DFT results

| Compound | Space group | Method | Result |
|---|---|---|---|
| Pb2CdSnTe4 | P-1 | PET-OMat-S (machine-learned potential) | cell volume 531.1 Å³; number of atoms in the cell 16 |
| Cs2BeSiO4 | Cm | r2SCAN+rVV10 | cell volume V (16 atoms) 283.2 Å³ |
| ScInAl2N4 | P2/m | MS2 | volume of the unit cell 80.77 Å³; number of formula units Z 1 |
| Pd4GeSi3 | Cmc21 | GGA-PBE | volume of the unit cell 499.6 Å³; number of formula units Z 4 |
| VMo3B4 | Amm2 | r²SCAN | volume of the conventional unit cell (16 atoms) 159.7 Å³ |
| AuSe2 | P63/mmc | rev-vdW-DF2 | unit cell volume (Z = 2) 149.3 Å³ |
| Pt4Pd6LiCu | I4/mmm | r²SCAN | volume of the conventional unit cell (Z = 2) 345.7 Å³; volume per atom 14.40 Å³ |
| Al4NP2Sb | P3m1 | GGA-PBEsol | unit cell volume 156.4 Å³; number of formula units Z 1 |
| Ta2NbRe | Fm-3m | r²SCAN | unit cell volume (16 atoms) 270.1 Å³ |
| tetragonal U3Si | - | PBEsol+SOC | unit cell volume 296.3 Å³; number of formula units Z 4 |
| Sr2TaNbO7 | Cm | GGA-PBEsol | volume of the conventional unit cell 386.7 Å³; number of atoms in the cell 22 |
| SrIr2As2 | P3221 | r2SCANh | unit cell volume (Z = 3) 307.0 Å³ |